First-principles data

Crystal; Space group; Theory; Result
SrCu2Ge2; P4/nmm; DFT-r2SCAN; ρλ product along the least favorable axis 19.8 ×10⁻¹⁶ Ω m²
La3ZnN; R-3c; r²SCAN+rVV10; ρλ product along the least favorable axis 86.3 ×10⁻¹⁶ Ω m²
La5PdIn4; P4/mmm; DFT-r2SCAN; ρλ product along the least favorable axis 36.5 ×10⁻¹⁶ Ω m²
Fe2CoPt8; C2/m; DFT-r2SCAN; "ρλ product along the least favorable axis 17.7 ×10⁻¹⁶ Ω m²; spin polarisation of the current 36 %"
TiFeRh4Zn2; P4/mmm; DFT-r2SCAN; "ρλ product along the least favorable axis 34.5 ×10⁻¹⁶ Ω m²; spin polarisation of the current 25 %"
MoCrCoIr; Pmmm; DFT-r2SCAN; "ρλ product along the least favorable axis 9.98 ×10⁻¹⁶ Ω m²; spin polarisation of the current -15 %"
LaY5Cu4; P4/mmm; DFT-r2SCAN; ρλ product along the least favorable axis 35.0 ×10⁻¹⁶ Ω m²
Y4PdIn3; P4/mmm; DFT-r2SCAN; ρλ product along the least favorable axis 29.6 ×10⁻¹⁶ Ω m²
La4Cu3In; Pmm2; DFT-r2SCAN; ρλ product along the least favorable axis 31.4 ×10⁻¹⁶ Ω m²
BaY2Ni4Ga2; C2/m; DFT-r2SCAN; ρλ product along the least favorable axis 29.2 ×10⁻¹⁶ Ω m²
Ti3Cu4; I4/mmm; DFT-r2SCAN; ρλ product along the least favorable axis 60.9 ×10⁻¹⁶ Ω m²
La2YC6; C2/m; DFT-r2SCAN; ρλ product along the least favorable axis 15.6 ×10⁻¹⁶ Ω m²